According to r2SCAN shifted to the HSE06 gap + SOC, LaSnTe3 in C2/m, No. 12 has a computed onset–gap separation (E_onset − E_gap) of 0.64 eV, a direct-transition absorption onset at α = 10 × 10⁴ cm⁻¹ of 1.70 eV, a direct contribution to the absorption coefficient at 589 nm of 27 per μm and a theoretical maximum power conversion efficiency of a 0.5 μm thick solar cell from direct absorption of 4.6 %.
According to r2SCAN, CaHf3N4 in P63/mmc has a reflectance at 450 nm of 12 %, a reflectance at 550 nm of 74 %, a reflectance at 633 nm of 81 % and a reflectance at 650 nm of 79 %.
According to r2SCAN+U, Rb2CrU3O12 in R-3m has an electron density-of-states effective mass of 9.2 m₀, an effective conduction band density of states (300 K) of 7e+20 cm^-3, a gap to the next-higher conduction band in the same spin channel of 1.33 eV, an energy offset to the CBM of the other spin channel of 1.36 eV, a hole effective mass of 2.8 m₀ and a valence-band density-of-states effective mass of 3.0 m₀.
According to r2SCAN, RhPt2Zn4 in I4/mmm, No. 139 has a small-sphere absorption in water over the 400–700 nm range of 18 μm²/μm³ and a small-sphere absorption in water over the 700–1350 nm range of 5.1 μm²/μm³.
According to r2SCAN, KCd(NO2)3 in R3 has an effective LO phonon energy ħω_LO of 26 meV.
According to r2SCAN+rVV10, K4NaInS4 in I222 has a formation energy per atom of -1.3 eV/atom.
According to r2SCAN+rVV10, Rb3Tl2AgCl6 in C2/m, No. 12 has an electron effective mass of 0.66 m₀.
At the r2SCAN level, BaPtO3 in C2/m, No. 12 shows a convex hull distance ΔE_hull of 29 meV per atom, a cohesion energy of 4.96 eV/atom, a density of 8.66 g cm⁻³ and a ΔH_f (incl. SOC) of -1.725 eV/atom.
According to r2SCAN + SOC, holes in MoO3 in R3c has a Seebeck coefficient S at T = 300 K and doping concentration 1e+18 cm⁻³ of 794 uV/K, a Seebeck coefficient S at T = 300 K and doping concentration 1e+19 cm⁻³ of 596 uV/K, a Seebeck coefficient S at T = 300 K and doping concentration 1e+20 cm⁻³ of 400 uV/K and a Seebeck coefficient S at T = 300 K and doping concentration 1e+21 cm⁻³ of 212 uV/K.
According to PBEsol, BaCuGe2 in R-3m, No. 166 has an electrical resistivity at 300 K of 25 μΩ-cm.
At the optB86b-vdW level, GdC2 in I4/mmm (remark: in its own antiferromagnetic order) shows a net magnetic moment μ of 0.0 μB/atom.
According to GLLB-SC, Mg2CdSe3 in Cmc21 has a computed bandgap of 3.7 eV.
According to DD-RSH-CAM, silver in an interstitial position (Ag_i) in ZnInGaO4 in R3m, No. 160 (remark: further charges may be stable) has an emission bandwidth at 300 K for electron capture by a center of charge +2 of 0.69 eV.
According to PBEsol, CsRb4Br5 (001) in Immm, No. 71 (film thickness 12.2 Å) has an E_vac − E_CBM of 1.6 eV.
According to r2SCAN, GaTaO4 in Pna21, No. 33 has a m_h* along b of 2.7 m₀, a hole effective mass along [100] of 7.7 m₀ and a hole effective mass along the c axis of 8.9 m₀.
At the PBEsol level, tetragonal SrSnO3 in I4/mcm shows a median photon energy of the optical transitions of 8.289 eV.
According to r2SCAN+rVV10, Bi3InTe6 in R3m, No. 160 has an electron density-of-states effective mass of 0.48 m₀, an effective conduction band density of states (300 K) of 8.3e+18 cm^-3, an energy offset of the second conduction band from the first of 1.01 eV, a hole effective mass of 0.53 m₀, a valence-band density-of-states effective mass of 0.51 m₀ and a valence band effective density of states N_v at 300 K of 9.1e+18 cm^-3.
At the r2SCAN level, SrMgAgAu2 in I-4m2, No. 119 shows a formation energy per atom of -0.6 eV/atom.
At the r2SCAN+rVV10 level, C15H14F2N2Si in P-1, No. 2 shows an average QTAIM atomic volume of N of 12.5 Å3, an average QTAIM atomic volume of H of 6.3 Å3, an average QTAIM atomic volume of Si of 3.6 Å3, an average QTAIM atomic volume of C of 11.3 Å3 and an average QTAIM atomic volume of F of 16.2 Å3.
According to r2SCAN+U, CaCo2F6 in P-31m has a shear modulus of 31.0 GPa, an E-modulus of 82.7 GPa, a ν of 0.33, a density of 3.83 g cm⁻³, a K of 80.6 GPa and a universal anisotropy index (5G_V/G_R + K_V/K_R − 6) of 1.0.
At the r2SCAN level, SnTa2O6 in C2/c shows a hole Fröhlich coupling constant of 2.93, a hole polaron binding energy of 213 meV and an effective LO phonon energy ħω_LO of 69 meV.
According to r2SCAN, SrLaN4 in C2, No. 5 has a density of 5.23 g cm⁻³, a decomposition energy (negative if stable) of 23 meV per atom, a cohesion energy of 4.97 eV/atom and a density of states at the Fermi level of 0.48 per eV per atom.
At the r2SCAN+rVV10 level, Cs2CdI3Cl in Immm, No. 71 shows an average QTAIM atomic volume of Cs of 40.3 Å3, an average QTAIM atomic volume of Cd of 17.6 Å3, an average QTAIM atomic volume of I of 52.5 Å3 and an average QTAIM atomic volume of Cl of 32.4 Å3.
At the r2SCAN level, Ba2Ag4Zn3In in P-4m2, No. 115 shows a magnitude of the In quadrupole coupling constant of 87.2 MHz and a position of the highest-frequency peak in the indium NQR spectrum of 14.5 MHz.
According to r2SCAN+U, Mg2FeTaO6 in R3, No. 146 (600 K) has a third-order anharmonic force in classically sampled thermal configurations as a percent of the harmonic force of 21, a percent of heat-carrying phonon scattering due to four-phonon processes of 8 and a percentage contribution of tunneling to thermal conductivity of 16.
According to HLE17, Cd2Zn3SSe4 in R3m, No. 160 has a computed E_g^dir of 1.720 eV.
At the r2SCAN+rVV10 level, the cubic CoSi2(111)/monoclinic LuNbO4(22-1) interface (remark: this method failed a lab check: work of separation) shows a work of interfacial separation of 1.51 J m-2.
According to r2SCAN shifted to the HSE06 gap, Ra2LaSbO6 in Fm-3m, No. 225 has a direct-transition absorption onset at α = 10 × 10⁴ cm⁻¹ of 6.35 eV, a direct contribution to the absorption coefficient at 589 nm of 0.00 per μm and a theoretical maximum power conversion efficiency of a 0.5 μm thick solar cell from direct absorption of 0.0 %.
According to r2SCAN + SOC, HfTiCoNi in F-43m has an orbital moment per Hf atom (M ∥ a) of -0.003 μB, an orbital moment per Ti atom (M ∥ a) of -0.028 μB, an orbital moment per Co atom (M ∥ a) of 0.058 μB and an orbital moment per Ni atom (M ∥ a) of 0.029 μB.
At the r2SCAN level, Ca2La2Pt3 in R-3m, No. 166 shows a formation energy per atom of -1.0 eV/atom.
According to r2SCAN, WRu2Ir in Pmm2, No. 25 has a net magnetic moment μ of 0.0 μB/atom.
According to r2SCAN, Sr2LaPt (101) in P4/nmm, No. 129 (top layer SrLa, then Pt) has an E_vac − E_F of 2.7 eV.